First-principles data

Compound & Symmetry & Method & Remark & Result \\
\hline
cerium hafnium oxide Ce$_{2}$HfO$_{6}$ & P-3m1, no. 164 & LDA & - & cell volume 107.9 Å³; number of formula units Z 1; volume per atom 11.99 Å³ \\
cesium rubidium potassium hydride CsRb$_{2}$K$_{2}$H$_{5}$ & C2/m, no. 12 & SevenNet-l3i5 (machine-learned potential) & - & unit cell volume 542.2 Å³; number of formula units Z 2; volume per atom 27.11 Å³ \\
O3-NaRhO$_{2}$ & - & PET-OMat-S (machine-learned potential) & - & cell volume V (hexagonal axes) 133.5 Å³; number of atoms in the cell 12 \\
aluminum hafnium oxide AlHf$_{2}$O$_{3}$ & P2$_{1}$/c, no. 14 & r2SCAN & - & volume of the unit cell (Z = 4) 329.3 Å³; volume per atom 13.72 Å³ \\
AlScO3 & P21/m & r2SCAN+rVV10 & - & cell volume 105.9 Å³; number of formula units Z 2; volume per atom 10.59 Å³ \\
C1 Ge1 Sn2 & I-42d, no. 122 & BEEF-vdW & - & unit cell volume 363.0 Å³; number of atoms in the cell 16 \\
ScGeSbS4 & R3m & r2SCAN+rVV10 & - & volume of the conventional unit cell (hexagonal axes, Z = 3) 472.2 Å³ \\
barium zinc antimonide BaZn$_{2}$Sb & P4mm, no. 99 & AM05 & - & conventional cell volume 112.4 Å³; number of formula units Z 1; volume per atom 28.10 Å³ \\
S1 Se1 Te1 Zn3 & Imm2, no. 44 & PBEsol & - & unit cell volume (12 atoms) 275.9 Å³ \\
rock-salt TiC & Fm-3m & PBEsol & - & volume of the conventional unit cell 79.10 Å³; number of atoms in the cell 8 \\
lithium platinum oxide Li$_{2}$PtO$_{3}$ & C2/m, no. 12 & r2SCAN+rVV10 & - & unit cell volume 219.6 Å³; number of atoms in the cell 24; volume per atom 9.151 Å³ \\
Sc-Pt-Rh-Ga compound Sc$_{3}$PtRh$_{2}$Ga$_{3}$ & P-62m, no. 189 & r2SCAN & - & unit cell volume 152.6 Å³; number of formula units Z 1; volume per atom 16.95 Å³ \\
SnSiO4 & R3m & MACE-MPA-0 (machine-learned potential) & doubtful: the cells may differ in a second way, such as a distortion that only some of them made, so their differences needn't come from the stated change & volume of the conventional unit cell (hexagonal axes) 1369 Å³; number of formula units Z 12 \\
Al3 B2 N4 Sb1 & R3m, no. 160 & MACE-MPA-0 (machine-learned potential) & - & unit cell volume (hexagonal axes, 30 atoms) 335.9 Å³; volume per atom 11.20 Å³ \\
C6 Nb1 Si5 & P3m1, no. 156 & SevenNet-0 (machine-learned potential) & - & cell volume 132.9 Å³; number of formula units Z 1 \\
Ag2HgSiTe4 & Pc & r2SCAN & - & volume of the unit cell 505.8 Å³; number of formula units Z 2 \\
Ca8La4Ni3Ti6N18 & I4/mmm & r2SCAN & - & unit cell volume (78 atoms) 1147 Å³ \\
uranium silicide USi$_{3}$ & Pm-3m, no. 221 & vdW-DF-cx & - & volume of the conventional unit cell (Z = 1) 64.24 Å³ \\
La2CuRuO6 & P21/c & r2SCAN & - & cell volume 252.0 Å³; number of formula units Z 2 \\
Se2 Te3 Zn5 & R3m, no. 160 & PET-OMAD-S+D3(BJ) (machine-learned potential) & - & volume of the unit cell (hexagonal axes, 30 atoms) 744.9 Å³ \\
Ti-Zn-Ga compound Ti$_{3}$Zn$_{2}$Ga & P4/mmm, no. 123 & vdW-DF3-opt2 & - & unit cell volume (Z = 1) 90.61 Å³; volume per atom 15.10 Å³ \\
Sc2Te3 & C2/m & r2SCAN+rVV10 & - & cell volume 2402 Å³; number of formula units Z 16 \\
Sr2ZnGeS5 & P4/nmm & r2SCAN & - & unit cell volume (Z = 2) 466.0 Å³ \\
hafnium platinum selenide HfPtSe$_{4}$ & P2/m, no. 10 & PBE+D3(BJ) & - & volume of the unit cell (6 atoms) 134.4 Å³ \\